First-principles data

- TaRuRhIr (Pmmm): r2SCAN bare conduction-electron plasma energy E_p 6.09 eV, smallest principal Drude plasma energy ħω_p 5.56 eV, lowest volume plasmon energy E_p 13.77 eV, solar absorptance at zero transmittance 38 %, light transmittance τ_v of a 10 nm layer 12 %, hyperbolic window width 0.00 eV
- Mg4RhPtSn2 (P-6m2): r2SCAN maximum ρλ over the transport axes 205 ×10⁻¹⁶ Ω m²